Computed values

Crystal	Symmetry	Theory	Result
YIrSi (yttrium iridium silicide)	Pnma, no. 62	DFT (r2SCAN)	yttrium electric field gradient (Vzz) -2.92 ×10²¹ V/m²; yttrium electric field gradient (EFG) asymmetry parameter 0.66; silicon electric field gradient (Vzz) 1.86 ×10²¹ V/m²; silicon electric field gradient (EFG) asymmetry parameter 0.12
NbNi2Ir	Pmmn	DFT (r2SCAN)	niobium electric field gradient (Vzz) 1.55 ×10²¹ V/m²; niobium electric field gradient (EFG) asymmetry parameter 0.95; magnitude of CQ(Nb) 12.0 MHz; highest Nb NQR frequency 1.85 MHz; nickel electric field gradient (Vzz) -0.37 ×10²¹ V/m²; nickel electric field gradient (EFG) asymmetry parameter 0.64